Calculated properties

| compound | space group | case | theory | remark | result | experiment |
|---|---|---|---|---|---|---|
| Ta3W | P4/mmm | - | r²SCAN | - | rms displacement at 298 K (Ta, c) 0.068 Å; rms displacement at 298 K (Ta, perpendicular to c) 0.068 Å; rms displacement at 298 K (W, c) 0.065 Å; rms displacement at 298 K (W, perpendicular to c) 0.067 Å | - |
| 3R-CuInO2 | - | Rh dopant on an In site (RhIn), on 1 of 7 sublattice sites | optB86b-vdW | doubtful: it includes the strain energy of another functional's geometry | substitution energy 1.94 eV | - |
| α-V2O5 | No. 59 | - | r²SCAN+rVV10 | - | formation energy -2.49 eV/atom | formation enthalpy = -373 kcal/mol (298 K) |
| Sr2CaMg3 | No. 123 | - | r²SCAN | - | states at the Fermi level 0.87 per eV per atom | - |